DFT results

Crystal; Space group; Method; Remark; Result
YMg3Co intermetallic; P21/m; r²SCAN; -; magnetic moment 0.00 μB/formula unit
strontium ruthenium zinc phosphide SrRuZnP2; P4/nmm; r²SCAN; -; net moment per formula unit 0.00 μB
F2Hg2O2Se; P2/c; r2SCAN+D4; -; net magnetic moment 0.00 μB/formula unit
YFeCo; P4/nmm; GGA-PBE; -; total magnetic moment 3.02 μB/formula unit
AsSc3Te2; R-3m; r2SCAN+rVV10; -; magnetic moment 0.00 μB/formula unit
Hg2NiRuY2Zn6; R3m; r²SCAN; -; magnetic moment per formula unit 0.00 μB
YC2O4Br3; C2/m; r2SCAN+rVV10; -; total spin moment per formula unit 0.00 μB
SrLa2O4; I-42d; r²SCAN; -; net moment 0.00 μB/formula unit
cesium tin chloride CsSnCl3; R3c; r2SCAN+rVV10; -; magnetic moment 0.00 μB/formula unit
uranium osmium silicide U2Os3Si; P63/mmc; r²SCAN; the magnetic order is undecided; total spin moment 2.65 μB/formula unit
Ta2Os4ZnSn intermetallic; P4/mmm; HSE; -; total spin moment 0.00 μB per formula unit
bismuth ruthenium iron oxide Bi2RuFeO6; R3; GGA-PBE; another spin order may be lower; net magnetic moment 3.88 μB/formula unit
Ca7PtGa16Se16S16; P2; r2SCANh; -; magnetic moment per formula unit 0.00 μB
Nb3Mn5Co3Zn intermetallic; P3m1; HSE; another spin order may be lower; total magnetic moment per formula unit 11.01 μ_B
chromium molybdenum carbide CrMo2C2; C2/m; r²SCAN; another spin order may be lower; net magnetic moment 2.06 μB/formula unit
lanthanum nickel manganese oxide LaNiMn2O6; Immm; r²SCAN; -; total magnetic moment 0.00 μB/formula unit
MgCo3O4; P3m1; r2SCANh; not the ground state; magnetic moment 9.00 μB per formula unit
chromium fluoride Cr2F5; C2/c; r2SCAN+rVV10; -; total magnetic moment per formula unit 0.00 μB
AlB2-type CrB2; P6/mmm; B3LYP; -; magnetic moment 2.30 μB per formula unit
copper iron indium oxide CuFeInO4; Cm; r2SCAN+U; -; net moment per formula unit 0.00 μB
SSb2Se2; R-3m; r2SCAN+rVV10; -; total spin moment 0.00 μB per formula unit
iron tin silicide Fe4SnSi3; R3; revPBE; another spin order may be lower; total spin moment per formula unit 4.02 μB
lutetium uranium fluoride LuUF6; Fm-3m; r2SCAN+U; -; total magnetic moment 3.00 μB/formula unit
strontium iridium germanide SrIr3Ge2; P6/mmm; r²SCAN; -; net moment 0.00 μB/formula unit
TiNiBe2 intermetallic; P4/mmm; r²SCAN; -; magnetic moment per formula unit 1.0 μB
uranium nitride U2N3; P-3m1; r²SCAN; -; net moment per formula unit 3.0 μB
Li2NiZrO4; C2/m; r²SCAN; another spin order may be lower; magnetic moment 2.0 μB per formula unit
CrAl intermetallic; Pm-3m; r²SCAN; -; magnetic moment per formula unit 0.00 μB
Sc3HfCu2 intermetallic; P4mm; r²SCAN; -; total magnetic moment 1.53 μB per formula unit
Al8AsIn3P12; P1; r²SCAN; -; magnetic moment per formula unit 0.00 μB
manganese chromium selenide MnCrSe4; P2/m; r2SCAN+rVV10; -; total spin moment 5.30 μB per formula unit
O3SiSn; R-3; HSE; -; magnetic moment 0.00 μB/formula unit